{"compound": "CsSnSbBr6", "space_group": "P312, trigonal", "method": "r2SCAN", "unit cell volume (9 atoms) [Å³]": 393.8}
{"compound": "face-centered cubic Ag", "method": "PBEsol", "unit-cell volume (4 atoms) [Å³]": 66.51}